Computed values

monoclinic W2Nb2S5Se3 in Cm, #8, neutral vacant Se site (site 3 of 3), 24-atom cell, from the pure elements; rVV10; formation energy: 3.04 eV
trigonal Pt2NiSc3 in P-3m1, #164, neutral vacant Ni site, Ni-rich; r2SCAN; formation energy: 0.52 eV